r2SCAN predicts that Sc2TiO5 (space group Pnma, no. 62) has an isochoric heat capacity (50 K) of 16.8 J/(mol K), an isochoric heat capacity (100 K) of 54.4 J/(mol K), an isochoric heat capacity (200 K) of 116.8 J/(mol K), an isochoric heat capacity (298 K) of 150.4 J/(mol K), an isochoric heat capacity (600 K) of 184.0 J/(mol K) and an isochoric heat capacity (1000 K) of 193.6 J/(mol K).
PBEsol+DMFT gives CoNi2 (space group I41/amd) an electronic heat capacity coefficient γ of 69.12 mJ/(mol K²).
PBEsol+DMFT gives Ru2CoNi2Al3 (space group R3m, no. 160) (+2% uniaxial strain along [1-100]) an electronic heat capacity coefficient γ of 94.32 mJ/(mol K²).
r2SCAN gives Ti2Ta (space group P6/mmm, no. 191) an energy above hull of 51 meV/atom, a cohesive energy of 5.73 eV/atom, a states at Fermi level of 0.76 per eV per atom, an unenhanced Sommerfeld coefficient of 5.37 mJ/(mol K²), a density of 8.67 g/cm³ and a formation energy with spin-orbit coupling of 0.046 eV/atom.
PBEsol+DMFT gives CoCuAl2 (space group Fm-3m, no. 225) an electronic heat capacity coefficient γ of 6.796 mJ/(mol K²).
PBEsol+DMFT gives a (100) slab of YMn2GeSi (about 8 Å thick, with Re for the outermost Mn) an electronic heat capacity coefficient γ of 13.565 mJ/(mol K²).
PBEsol+DMFT predicts that V2Mn2FeAl (space group Cmcm, no. 63) has an electronic heat capacity coefficient γ of 56.430 mJ/(mol K²).
r2SCAN predicts that LiH2AsO4 (space group Pna2_1, no. 33) has a vibrational entropy (50 K) of 12.0 J/(mol K), a vibrational entropy (100 K) of 35.2 J/(mol K), a vibrational entropy (200 K) of 80.8 J/(mol K), a vibrational entropy (298 K) of 120.8 J/(mol K), a vibrational entropy (600 K) of 216.0 J/(mol K) and a vibrational entropy (1000 K) of 301.6 J/(mol K).
r2SCAN predicts that Sc4PTe3 (space group Cmmm, no. 65) has an energy above hull of 44 meV/atom, a cohesive energy of 4.72 eV/atom, a states at Fermi level of 0.49 per eV per atom, an unenhanced Sommerfeld coefficient of 9.28 mJ/(mol K²), a density of 5.17 g/cm³ and a formation energy with spin-orbit coupling of -1.427 eV/atom.
PBEsol+DMFT predicts that Y2MnFe3Al4C2 (space group Fmmm, no. 69) has an electronic heat capacity coefficient γ of 24.68 mJ/(mol K²).
r2SCAN predicts that Ti3Rh6Al (space group P2_1/m, no. 11) has an energy above hull of 68 meV/atom, a cohesive energy of 5.88 eV/atom, a states at Fermi level of 0.55 per eV per atom, an unenhanced Sommerfeld coefficient of 12.9 mJ/(mol K²) and a density of 9.21 g/cm³.
r2SCAN gives CaLaRhGe2 (space group C2/m, no. 12) an energy above hull of 55 meV/atom, a cohesive energy of 4.71 eV/atom, a states at Fermi level of 0.54 per eV per atom, an unenhanced Sommerfeld coefficient of 6.35 mJ/(mol K²) and a density of 6.10 g/cm³.
r2SCAN predicts that Sr5In4 (space group C2/m, no. 12) has an energy above hull of 35 meV/atom, a cohesive energy of 2.55 eV/atom, a states at Fermi level of 0.72 per eV per atom, an unenhanced Sommerfeld coefficient of 15.21 mJ/(mol K²) and a density of 4.41 g/cm³.
r2SCAN predicts that RhO(OH) (space group Pmn2_1, no. 31) has a vibrational entropy (50 K) of 1.2 J/(mol K), a vibrational entropy (100 K) of 7.2 J/(mol K), a vibrational entropy (200 K) of 25.2 J/(mol K), a vibrational entropy (298 K) of 43.6 J/(mol K), a vibrational entropy (600 K) of 89.6 J/(mol K) and a vibrational entropy (1000 K) of 132.0 J/(mol K).
r2SCAN predicts that Mg2NiIr (space group P4/mmm) has an energy above hull of 67 meV/atom, a cohesive energy of 4.05 eV/atom, a states at Fermi level of 0.37 per eV per atom, an unenhanced Sommerfeld coefficient of 3.52 mJ/(mol K²), a density of 8.71 g/cm³ and a formation energy with spin-orbit coupling of -0.233 eV/atom.
PBEsol+DMFT gives TaNi2B4 (space group Immm, no. 71) an electronic heat capacity coefficient γ of 6.839 mJ/(mol K²).
r2SCAN predicts that CoRu4Ir4 (space group I4/mmm) has an energy above hull of 72 meV/atom, a cohesive energy of 6.46 eV/atom, a states at Fermi level of 0.89 per eV per atom, an unenhanced Sommerfeld coefficient of 18.90 mJ/(mol K²), a density of 16.76 g/cm³ and a formation energy with spin-orbit coupling of 0.015 eV/atom.
r2SCAN predicts that Sc3ZrO6 (space group P2_1/m, no. 11) has a vibrational entropy (50 K) of 4 J/(mol K), a vibrational entropy (100 K) of 27 J/(mol K), a vibrational entropy (200 K) of 97 J/(mol K), a vibrational entropy (298 K) of 165 J/(mol K), a vibrational entropy (600 K) of 315 J/(mol K) and a vibrational entropy (1000 K) of 437 J/(mol K).
r2SCAN predicts that CoRh2Ir (space group I-4m2, no. 119) has an energy above hull of 28 meV/atom, a cohesive energy of 5.68 eV/atom, a states at Fermi level of 0.75 per eV per atom, an unenhanced Sommerfeld coefficient of 7.04 mJ/(mol K²), a density of 14.24 g/cm³ and a formation energy with spin-orbit coupling of -0.005 eV/atom.
PBEsol+DMFT gives LuCuO3 (space group R-3c, no. 167) an electronic heat capacity coefficient γ of 4.395 mJ/(mol K²).
PBEsol+DMFT predicts that Ti5Fe4Rh (space group P4/mmm, no. 123) has an electronic heat capacity coefficient γ of 22.97 mJ/(mol K²).
PBEsol+DMFT gives Fe2NiB (space group I-4, no. 82) an electronic heat capacity coefficient γ of 66.60 mJ/(mol K²).
r2SCAN predicts that Mg6ZrS8 (space group Fm-3m, no. 225) has a vibrational entropy (50 K) of 20 J/(mol K), a vibrational entropy (100 K) of 96 J/(mol K), a vibrational entropy (200 K) of 267 J/(mol K), a vibrational entropy (298 K) of 394 J/(mol K), a vibrational entropy (600 K) of 642 J/(mol K) and a vibrational entropy (1000 K) of 831 J/(mol K).
r2SCAN+rVV10 gives amorphous Hf79Mg16La5 oxide (remark: a learned potential made the glass) a vibrational entropy at 300 K of 2.45 k_B per atom and a zero-point energy of 66.8 meV/atom.